- Y<sub>4</sub>BiPSe<sub>2</sub> (space group P2/m): r²SCAN+rVV10 elastic constant (C11) 136 GPa, elastic constant (C12) 38.7 GPa, elastic constant (C13) 53.4 GPa, elastic constant (C22) 142 GPa, elastic constant (C23) 56.3 GPa, elastic constant (C33) 126 GPa
- ZnSeO<sub>3</sub>·H<sub>2</sub>O (space group P2<sub>1</sub>/c): r²SCAN+rVV10 elastic constant (C11) 106 GPa, elastic constant (C12) 16.1 GPa, elastic constant (C13) 29.9 GPa, elastic constant (C22) 33.4 GPa, elastic constant (C23) 13.0 GPa, elastic constant (C33) 121 GPa